DFT results

Cd₆Te₅Se (I222, no. 23) by HSE06 (remark: doubtful: it includes the strain energy of another functional's geometry) -> formation energy per atom -0.50 eV atom⁻¹
Ag₂MgSiTe₄ (I-4, no. 82) by r2SCAN+rVV10 -> formation energy per atom -0.31 eV atom⁻¹
Rh3Ni2CuAl6 (C2/m) by MACE-MPA-0 (machine-learned potential) -> formation energy per atom -0.80 eV atom⁻¹
vanadium ruthenium phosphide VRu₂P (Cmcm, no. 63) by r2SCAN -> formation energy per atom -0.51 eV atom⁻¹
C₂₈F₁₄S₂ (P-1, no. 2) by r2SCAN (remark: doubtful: it includes the strain energy of another functional's geometry) -> formation energy per atom -0.57 eV atom⁻¹
cesium lanthanum yttrium sulfide Cs₄La₃YS₈ (R-3m, no. 166) by r2SCAN+rVV10 -> formation energy per atom -2.18 eV atom⁻¹
ScInTe3 (Cmc21) by r2SCAN+rVV10 -> formation energy per atom -0.91 eV atom⁻¹
lithium perrhenate (LiReO₄) (P6₃mc, no. 186) by r2SCAN -> formation energy per atom -1.98 eV atom⁻¹ [measured: LiReO4 (phase not stated): formation enthalpy -253.4 kcal/mol, or -1.831 eV/atom (298 K)]
Ca2PbSe3 (Immm) by r2SCAN+rVV10 -> formation energy per atom -1.76 eV atom⁻¹
ordered In₀.₂₅Al₀.₇₅P₀.₅As₀.₅ (Pmm2, no. 25) by SCAN+rVV10 -> formation energy per atom -0.55 eV atom⁻¹
α-potassium yttrium tungstate by r2SCAN -> formation energy per atom -2.78 eV atom⁻¹
yttrium palladium silicide Y₂Pd₅Si₂ (P4/mmm, no. 123) by r2SCAN -> formation energy per atom -0.97 eV atom⁻¹
plutonium tetrafluoride (PuF₄) (Fmmm, no. 69) by r2SCAN+rVV10 -> formation energy per atom -3.83 eV atom⁻¹ [measured: PuF4 (C2/c): formation enthalpy -425 kcal/mol, or -3.69 eV/atom (298 K)]
Sn3Ge8Si (P3m1) by MACE-MPA-0 (machine-learned potential) -> formation energy per atom 0.05 eV atom⁻¹
ordered Ta₀.₅Nb₀.₅Sn₂ (I422, no. 97) by PBEsol -> formation energy per atom -0.12 eV atom⁻¹
potassium zinc tin selenide K₂ZnSn₂Se₆ (P4/ncc, no. 130) by r2SCAN -> formation energy per atom -0.87 eV atom⁻¹
lithium magnesium iodide Li₂MgI₄ (Cmmm, no. 65) by PET-OMat-S (machine-learned potential) -> formation energy per atom -1.25 eV atom⁻¹
Ni₂Al intermetallic (P-62m, no. 189) by r2SCAN -> formation energy per atom -0.40 eV atom⁻¹
ordered Sr₀.₇₅Ca₀.₂₅ (Pm-3m, no. 221) by r2SCAN -> formation energy per atom 0.01 eV atom⁻¹
NdAlBi2 (I4/mcm) by r2SCAN+rVV10 -> formation energy per atom -0.52 eV atom⁻¹
Mn₈Al intermetallic (Fmmm, no. 69) by r2SCAN -> formation energy per atom -0.05 eV atom⁻¹
CaGa₆ intermetallic (P4/mmm, no. 123) by r2SCAN -> formation energy per atom -0.29 eV atom⁻¹
ordered K₁.₅Na₀.₅MoO₄ (C2/c, no. 15) by r2SCAN -> formation energy per atom -2.27 eV atom⁻¹
Ba₄Bi₃SbO₁₀ (P1, no. 1) by PBEsol -> formation energy per atom -2.02 eV atom⁻¹
Mn₂PdZn₃ intermetallic (P4/mmm, no. 123) by r2SCAN -> formation energy per atom -0.26 eV atom⁻¹
yttrium manganese germanide Y₂MnGe₃ (Pmm2, no. 25) by r2SCAN -> formation energy per atom -0.62 eV atom⁻¹
V₂FeRu₃ intermetallic (P4/mmm, no. 123) by r2SCAN -> formation energy per atom -0.25 eV atom⁻¹
scandium rhodium germanide ScRh₃Ge (Pnma, no. 62) by r2SCAN -> formation energy per atom -0.72 eV atom⁻¹
yttrium gallium oxide YGaO₃ (R3c, no. 161) by PBEsol -> formation energy per atom -2.80 eV atom⁻¹
CoCu₃Ni₄ intermetallic (P4/mmm, no. 123) by PET-OMat-S (machine-learned potential) -> formation energy per atom 0.02 eV atom⁻¹
AgPtSe2 (P-3) by r2SCAN+rVV10 -> formation energy per atom -0.29 eV atom⁻¹
Zr₃Ru₂IrGa₃ intermetallic (P-62m, no. 189) by r2SCAN -> formation energy per atom -0.72 eV atom⁻¹